First-principles data

At the r2SCAN+rVV10 level, InSbSe<sub>4</sub> (space group P2/m) shows a phonon contribution to the Helmholtz free energy (T = 50 K) of 23 meV per atom, a phonon contribution to the Helmholtz free energy (T = 100 K) of 18 meV per atom, a phonon contribution to the Helmholtz free energy (T = 200 K) of -7 meV per atom, a phonon contribution to the Helmholtz free energy (T = 298 K) of -43 meV per atom, a phonon contribution to the Helmholtz free energy (T = 600 K) of -197 meV per atom and a phonon contribution to the Helmholtz free energy (T = 1000 K) of -461 meV per atom. At the DFT-r2SCAN level, TiNi3-type ThPd3 (space group P63/mmc) shows a number of electrons in occupied 6d states per Th atom of 2.7, an occupied Th 6d band centre relative to E<sub>F</sub> of -3.76 eV, a number of electrons in occupied 5f states per Th atom of 0.6, an occupied Th 5f band centre relative to E<sub>F</sub> of -3.29 eV, a number of electrons in occupied 4d states per Pd atom of 9.2 and an occupied Pd 4d band centre relative to E<sub>F</sub> of -3.77 eV. At the DFT-r2SCAN level, Ni<sub>6</sub>Zn<sub>5</sub>Ga (space group P2/m) (remark: metallic, and in good metals electrons carry most of the heat) shows a K/μ of 2.36, a longitudinal sound velocity of 5.49 km s⁻¹, a shear-wave speed c<sub>s</sub> of 2.86 km s⁻¹, a mean acoustic wave velocity of 3.20 km s⁻¹, a Debye temperature of 420 K and a minimum lattice thermal conductivity κ<sub>min</sub> of 1.2 W/m-K. At the DFT-r2SCAN level, the Y<sub>3</sub>Mg<sub>3</sub>Ir<sub>2</sub>Ag (10-10) surface (space group P-62m) (half a layer of YMgAg termination above Mg) shows an electron work function of 3.13 eV.